GaTlSeTe (Ima2)
functional: MACE-MPA-0 (machine-learned potential)
cell volume V: 488.5 Å³
number of formula units Z: 4

Sc4Ba3O9 (R-3)
functional: rigid-ion Morse (force field)
unit-cell volume (hexagonal axes): 699.8 Å³
number of formula units Z: 3
volume per atom: 14.58 Å³

MoW5 (P-3m1)
functional: r2SCAN+rVV10
cell volume (6 atoms): 94.50 Å³
volume per atom: 15.75 Å³

CrTiC (P3m1)
functional: SevenNet-0 (machine-learned potential)
volume of the conventional unit cell: 34.54 Å³
number of atoms in the cell: 3

NiMgO2 (Pmmm)
functional: SevenNet-0 (machine-learned potential)
unit cell volume (4 atoms): 38.10 Å³
volume per atom: 9.525 Å³

SnRb2TeO6 (P-31c)
functional: r2SCAN
unit-cell volume (Z = 2): 333.6 Å³
volume per atom: 16.68 Å³

Ge3C4 (R3m)
functional: r2SCAN
unit cell volume (hexagonal axes): 499.8 Å³
number of formula units Z: 6

AlRhMo2 (P4/mmm)
functional: OFR2
unit-cell volume (Z = 1): 58.46 Å³

PbAgBr3 (Cmcm)
functional: r2SCAN+rVV10
unit-cell volume: 554.8 Å³
number of atoms in the cell: 20

CuCo5Ti2 (I4/mmm)
functional: r2SCAN
remark: doubtful
unit cell volume (16 atoms): 185.7 Å³

Al4Mn2Lu (I4/mmm)
functional: r2SCAN
cell volume V (14 atoms): 226.7 Å³

Na2LiPt2O6 (C2/m)
functional: r2SCAN
unit cell volume (22 atoms): 257.4 Å³
volume per atom: 11.70 Å³